DFT-r2SCAN run on KNa2POS3 (space group Cm) finished: unit cell volume = 351.5 Å³, number of atoms in the cell = 16
DFT-HSE06 run on Ag1 Cu1 Hg1 S4 Sn1 (space group I-4, #82) finished: unit cell volume (16 atoms) = 370.4 Å³
DFT-PBEsol run on B20 rhodium monogermanide (space group P2_13, #198) finished: unit cell volume = 113.7 Å³, number of formula units Z = 4
PBE0 run on Ge1 O56 V16 Zr7 (space group R-3, #148) finished: unit cell volume (hexagonal axes, 240 atoms) = 4102 Å³, volume per atom = 17.09 Å³
r2SCAN+rVV10 run on Ga3 Ge2 Mg3 Pt1 (space group P-62m, #189) finished: unit cell volume = 156.9 Å³, number of formula units Z = 1
DFT-r2SCAN run on Al5 Si1 Sr1 (space group P4/mmm, #123) finished: unit cell volume (Z = 1) = 148.0 Å³
DFT-PBEsol run on CaPb2SnTe2S2 (space group P2/m) finished: unit cell volume (8 atoms) = 230.4 Å³
DFT-PBEsol run on HfZr3V4C6N2 (space group Pm) finished: unit cell volume = 167.0 Å³, number of atoms in the cell = 16
DFT-PBEsol run on HgSe (mercuric selenide) (space group P6_3/mmc, #194) finished: unit cell volume = 111.6 Å³, number of atoms in the cell = 4
DFT-r2SCAN run on O20 Sr19 (space group P4/nnc, #126) finished: unit cell volume (Z = 2) = 1351 Å³, volume per atom = 17.32 Å³
r2SCAN+rVV10 run on As4 Nb1 Rb7 (space group Pmn2_1, #31) finished: unit cell volume (Z = 2) = 849.8 Å³, volume per atom = 35.41 Å³
DFT-PBEsol run on Cd1 Hg1 Se3 Zn1 (space group Imm2, #44) finished: unit cell volume (12 atoms) = 315.7 Å³
DFT-r2SCAN run on NbN (space group Fm-3m) finished: unit cell volume (Z = 4) = 85.81 Å³
TPSS run on Ga2 S2 Te1 (space group I4_1md, #109) finished: unit cell volume (20 atoms) = 530.1 Å³
DFT-r2SCAN run on La1 O2 (space group P-1, #2) finished: unit cell volume = 146.1 Å³, number of formula units Z = 3
DFT-r2SCAN run on LaPd5 (space group P6/mmm) finished: unit cell volume = 110.6 Å³, number of atoms in the cell = 6
DFT-r2SCAN run on Ga2 Y9 Zn1 (space group Cmmm, #65) finished: unit cell volume (Z = 2) = 681.3 Å³
MACE-MPA-0 (machine-learned potential) run on Ag1 Te1 Tl1 (space group Pnma, #62) finished: unit cell volume = 353.0 Å³, number of formula units Z = 4, volume per atom = 29.41 Å³
DFT-PBEsol run on Fe1 Hf2 Ti3 (space group R-3m, #166) finished: unit cell volume (hexagonal axes, Z = 3) = 299.1 Å³
r2SCAN+SOC run on Nb1 Sb1 Si1 (space group P4/nmm, #129) finished: unit cell volume (6 atoms) = 109.8 Å³, volume per atom = 18.29 Å³
DFT-PBEsol run on Ga1 Ge1 La2 Zn2 (space group P-6m2, #187) finished: unit cell volume = 135.7 Å³, number of formula units Z = 1, volume per atom = 22.61 Å³
DFT-r2SCAN run on Be17 Tc2 (space group R-3m, #166) finished: unit cell volume (hexagonal axes, 57 atoms) = 475.4 Å³, volume per atom = 8.340 Å³
DFT-r2SCAN run on Ag (elemental silver) (space group Im-3m, #229) finished: unit cell volume = 34.89 Å³, number of atoms in the cell = 2
DFT-r2SCAN run on V3Sb2 (space group R-3m) finished: unit cell volume (hexagonal axes) = 534.0 Å³, number of atoms in the cell = 30
r2SCAN+rVV10 run on Cl1 H3 O1 (space group R3m, #160) finished: unit cell volume (hexagonal axes, 15 atoms) = 162.6 Å³
PET-OMAD-S (machine-learned potential) run on C1 Hf2 Si1 (space group P6_3/mmc, #194) finished: unit cell volume (8 atoms) = 121.9 Å³
DFT-r2SCAN run on Ir1 Ni1 Sc1 Zn1 (space group Pmmm, #47) finished: unit cell volume = 56.60 Å³, number of formula units Z = 1
PBE+U run on orthorhombic FeV2O4 finished: unit cell volume = 627.2 Å³, number of formula units Z = 8, volume per atom = 11.20 Å³
HSE12 run on N2 P1 U2 (space group P-3m1, #164) (remark: doubtful) finished: unit cell volume (5 atoms) = 82.84 Å³
MS2 run on Hg3 S2 Se2 Zn1 (space group Cmm2, #35) finished: unit cell volume (16 atoms) = 412.2 Å³
DFT-PBEsol run on Br1 Ca2 Cl5 Li2 (space group P1, #1) finished: unit cell volume = 233.6 Å³, number of formula units Z = 1
DFT-PBE run on cubic monostrontium ruthenate (remark: not the ground state) finished: unit cell volume (Z = 1) = 62.42 Å³